Computed values

At the GAM level, orthorhombic In3GaP2Sb2 [Amm2] shows a compression modulus of 42 GPa.
At the HSE06 level, monoclinic CaYbI4 [P2/m] shows a calculated energy gap of 3.01 eV.
At the r2SCAN+rVV10 level, monoclinic CdZn2PBr3 [Pm] shows a C44 of 14.8 GPa, a C55 of 4.6 GPa, a C66 of 11.3 GPa, a C15 of -0.8 GPa, a C25 of -1.0 GPa and a C35 of -0.4 GPa.
According to r2SCAN, tetragonal Ta2VRh [P4/mmm] has a resistivity × MFP, worst axis of 16.0 ×10⁻¹⁶ Ω m² and a spin polarization of the current of -13 %.
At the r2SCAN level, monoclinic InGa2SnS6 [C2/c] shows a N(EF) of 0.22 per eV per atom.
At the r2SCAN level, orthorhombic Y2Ga2GeSi [Amm2] shows an unscreened free-electron (Drude) plasma energy of 4.37 eV, a smallest eigenvalue of the unscreened plasma frequency tensor of 3.37 eV, a lowest plasmon excitation energy of 14.83 eV, a solar absorptance αs (opaque) of 41 %, a visible light transmittance of a 10 nm film of 17 % and a hyperbolic window width of 0.00 eV.
At the HSE06 level, Tl5AtCl4 [C2/m] shows a calculated energy gap of 2.71 eV.
According to r2SCAN with HSE06 band edges, the O self-interstitial in cubic Hf3GeO8 [P-43m] (in the growth that favours it most) (remark: further charges may be stable) has a charge-state +1 formation energy (EF at the VB maximum) of 2.50 eV, a charge-state 0 formation energy (EF at the VB maximum) of 3.52 eV, a charge-state -1 formation energy (EF at the VB maximum) of 6.29 eV and a charge-state -2 formation energy (EF at the VB maximum) of 8.76 eV.
According to r2SCAN+rVV10 with HSE06 band edges, a S vacancy in hexagonal GaS [P-6m2] (site 2g at 0 0 0.35, in the growth that favours it most) has a charge-state +2 formation energy (EF at the VB maximum) of 2.26 eV, a charge-state +1 formation energy (EF at the VB maximum) of 1.82 eV, a charge-state 0 formation energy (EF at the VB maximum) of 1.59 eV, a charge-state -1 formation energy (EF at the VB maximum) of 3.25 eV and a charge-state -2 formation energy (EF at the VB maximum) of 5.40 eV.
According to r2SCAN+rVV10, monoclinic La4AsSeS2 [P2/m] has a shortest La–S distance of 2.94 angstrom, a shortest La–As distance of 3.02 angstrom and a shortest La–Se distance of 3.06 angstrom.
At the r2SCAN level, cubic RaPa2N4 [Fd-3m] shows an energy above the convex hull of 0.0 meV per atom, an atomization energy per atom of 6.44 eV atom⁻¹, a volumetric mass density of 9.19 g/cc and a heat of formation with spin-orbit effects included of -1.696 eV atom⁻¹.
At the r2SCAN level, orthorhombic Si3CSn2 [Imm2] (+0.75% biaxial strain in the (100) plane) shows a volume of 20.8 Å³ per atom.